r²SCAN+rVV10 run on ZnC6O3NH14Cl [P-1] finished: unit cell volume (Z = 2) = 444.6 Å³
r2SCAN meta-GGA run on Sr3GaAlGe2 [Imm2] finished: unit cell volume = 389.9 Å³, number of atoms in the cell = 14